First-principles data

crystal & symmetry & case & functional & remark & result \\
\hline
KAsF$_{6}$ & R-3m & O atom occupying a F lattice site, in the growth that favours it most & r2SCAN with HSE06 band edges & - & formation energy with the Fermi level at midgap 1.88 eV \\
Ba$_{2}$Ta$_{2}$O$_{7}$ & Imma & - & r2SCAN & - & elastic tensor component C$_{11}$ 303 GPa; elastic tensor component C$_{12}$ 119 GPa; elastic tensor component C$_{13}$ 75.7 GPa; elastic tensor component C$_{22}$ 253 GPa; elastic tensor component C$_{23}$ 108 GPa; elastic tensor component C$_{33}$ 250 GPa \\
TlZn$_{4}$Sb$_{3}$O$_{12}$ & R3 & - & r2SCAN + SOC & - & valence-band spin splitting Δ$_{v}$ 0.00 meV; conduction-band spin splitting 0.00 meV \\
Sr$_{3}$La(CN$_{2}$)$_{2}$F$_{5}$ & Cm & (110)-oriented surface & r2SCAN+rVV10 & - & surface energy γ 0.87 J/m² \\
CeIrGeH & P-6m2 & - & r2SCAN & - & occupation n_4s per Ge atom 1.4; centroid of the occupied Ge 4s PDOS (E$_{F}$ = 0) -8.78 eV; occupation n_4p per Ge atom 2.7; centroid of the occupied Ge 4p PDOS (E$_{F}$ = 0) -2.82 eV; occupation n_1s per H atom 1.0; centroid of the occupied H 1s PDOS (E$_{F}$ = 0) -6.59 eV \\
Si$_{7}$C$_{7}$H$_{9}$ & C2/m & - & HSE06 & - & theoretical energy gap 4.04 eV \\
Ca$_{4}$Te$_{3}$S & R3m & - & r2SCAN & - & modulus of elasticity in shear 4 GPa; Young's modulus 12 GPa \\
TiWN & P4/nmm & - & SevenNet-l3i5 (machine-learned potential) & - & bulk modulus K 306 GPa \\
Ir$_{3}$Ga$_{2}$Al & P4/mmm & - & r2SCAN & - & bulk modulus K 248 GPa \\
CaAg$_{2}$Sn$_{3}$ & Immm & Sn-119 Mossbauer data & r2SCAN & - & average isomer shift relative to CaSnO$_{3}$ or SnO$_{2}$ 2.40 mm/s \\
columbite-type ZnV$_{2}$O$_{6}$ & - & O monovacancy, site 8d at 0.08 0.12 0.6, in the growth that favours it most & r2SCAN with HSE06 band edges & further charges may be stable & formation energy with the Fermi level at midgap 0.10 eV \\
Hg$_{5}$N$_{4}$ & C2/m & - & r2SCAN+rVV10 & - & E_above_hull 145 meV atom⁻¹; cohesive energy per atom 2.42 eV/atom; theoretical density 7.07 g cm⁻³; heat of formation with spin-orbit effects included 0.158 eV/atom \\